Simulation summary

| Compound | Symmetry | System | Functional | Result |
|---|---|---|---|---|
| O<sub>2</sub>PbSn | I-4m2, #119 | two-dimensional structure, 2-layer | r²SCAN+rVV10 | cleavage energy E<sub>cl</sub> 0.47 J m-2 |
| CuLiP<sub>2</sub>Th | P3m1, #156 | - | LDA | ΔH<sub>f</sub> -0.93 eV per atom |